Mg2SeBr2 (R-3m)
functional: HSE06+D3
total magnetic moment per formula unit: 0.00 μB

RbCu3S2 (rubidium copper sulfide) (C2/m)
functional: r2SCAN+rVV10
total magnetic moment per formula unit: 0.00 μB